Computed values

In2GaAlO6 (Cm), -1% biaxial strain in the (001) plane | PBEsol | harmonic average of the effective mass of holes over crystal directions 2.485 m_0 | strain energy 1.848 meV/atom | average in-plane stress (tensile positive) -2.285 GPa
rhombohedral NaN3, +2% uniaxial strain along [0001] | PBEsol | harmonic average of the effective mass of holes over crystal directions 2.259 m_0 | strain energy 1.417 meV/atom | longitudinal stress in uniaxial tension (+) or compression (−) 1.595 GPa